DFT results

* Mg2ZnS2Se (Cm): DFT (LDA) volume of the conventional unit cell 262.2 Å³, number of atoms in the cell 12, volume per atom 21.85 Å³
* triclinic CsRbCd<sub>2</sub>SbAs (P1): DFT-HSE06 volume of the conventional unit cell 810.7 Å³, number of formula units Z 4
* tetragonal MgCu<sub>5</sub>Sn (P4/mmm): DFT-HSE06 volume of the conventional unit cell (Z = 1) 106.6 Å³, volume per atom 15.23 Å³
* NbO2 (P42/mnm): DFT-r2SCAN volume of the conventional unit cell (Z = 6) 213.1 Å³, volume per atom 11.84 Å³
* tetragonal Tl<sub>4</sub>CrBr<sub>6</sub> (P4/mnc): r2SCAN+U+rVV10 volume of the conventional unit cell 672.1 Å³, number of formula units Z 2
* tetragonal Ba<sub>2</sub>Al<sub>7</sub>Ge (P-4m2): DFT-r2SCAN volume of the conventional unit cell 236.3 Å³, number of formula units Z 1
* monoclinic Zn<sub>3</sub>Hg<sub>5</sub>Se<sub>4</sub>Te<sub>4</sub> (Cm): DFT-PBEsol volume of the conventional unit cell 931.9 Å³, number of formula units Z 2
* tetragonal La<sub>4</sub>GaSnGe<sub>4</sub> (P4/m): optPBE-vdW volume of the conventional unit cell (10 atoms) 264.6 Å³